Calculated properties

triclinic Fe23O25 in P-1, no. 2; r2SCAN+U; calculated density: 5.63 g/cc [experimental value: Fe0.92O (alloy, wustite, NaCl type, Fm-3m): density = 5.624 g/cm³]
tetragonal BaMg2Si2 in I4/mmm, no. 139, valence-band holes; r2SCAN + spin-orbit coupling (remark: The undoped crystal's own electrons and holes change the coefficient by 10 μV/K or more up to 10²¹ per cm³ at 300 K, up to 10²¹ at 600 K and up to 10²¹ at 900 K, and the second set's often at heavier doping and lower temperature too. Those values, of which some even have their sign reversed, hang on the overlap, and on giving electrons and holes the same relaxation time. r2SCAN can close a real gap. HSE06 gives these bands no gap); thermopower at 900 K for a doping level of 1e+18 cm⁻³: -11 μV/K; thermopower at 900 K for a doping level of 1e+19 cm⁻³: -10 μV/K; thermopower at 900 K for a doping level of 1e+20 cm⁻³: -6 μV/K; thermopower at 900 K for a doping level of 1e+21 cm⁻³: 27 μV/K
trigonal HfSe2Te2Ti in P-3m1, no. 164, +1.5% uniaxial strain along [11-20]; r2SCAN+D3(BJ) (remark: without LO-TO splitting); highest Γ-point phonon frequency: 270 1/cm
rhombohedral americium phosphide (AmP) in R-3m, no. 166; DFT-PBEsol (remark: not the ground state); formation energy per atom: -1.26 eV/atom
hexagonal Bi5La3Mn in P63/mcm, no. 193; r2SCAN+rVV10; Mn–Bi nearest-neighbor distance: 2.96 Å; smallest bismuth–bismuth separation d_min: 3.25 Å; La–Bi nearest-neighbor distance: 3.25 Å
orthorhombic Ca4GaSi3 in Pmm2, no. 25; DFT (r2SCAN); bulk modulus B0: 53 GPa
BaCa4Se5 in C2/m; hybrid DFT (HSE06); calculated band gap: 2.89 eV
Sr4LaO(BO3)3 in Cm; DFT (r2SCAN) (remark: signs depend on the cell's orientation); r33: 1.32 pm/V; r53: 1.26 pm/V; r62: -1.25 pm/V; r42: -1.06 pm/V; r21: -1.04 pm/V; r31: 0.85 pm/V
monoclinic BiCa2CrO6 in P21/m, no. 11, at 300 K; r2SCAN+U; a-axis κph within one 100 nm crystallite: 2.4 W/m-K; intragrain lattice thermal conductivity along b for a grain size of 100 nm: 3.0 W/m-K; lattice thermal conductivity along the c axis within a single 100 nm grain: 2.6 W/m-K
C15 Ni2Zr; MACE-MPA-0 (machine-learned potential); formation energy per atom: -0.41 eV/atom
orthorhombic Ga4NiRh3 in Fmmm, no. 69; DFT (r2SCAN); per-atom electron population of the occupied Ni(3d) states: 8.9; centroid of the occupied Ni 3d PDOS (EF = 0): -2.19 eV; per-atom electron population of the occupied Rh(4d) states: 8.4; centroid of the occupied Rh 4d PDOS (EF = 0): -3.11 eV; per-atom electron population of the occupied Ga(4s) states: 1.0; centroid of the occupied Ga 4s PDOS (EF = 0): -8.14 eV
monoclinic AlCs3Te3 in P21/c, no. 14; r2SCAN+rVV10; electric field gradient Vzz at Al: 1.34 ×10²¹ V/m²; Al-site field-gradient asymmetry parameter: 0.50; modulus of the aluminum nuclear quadrupole coupling e²Qq/h: 4.77 MHz; highest Al NQR frequency: 1.37 MHz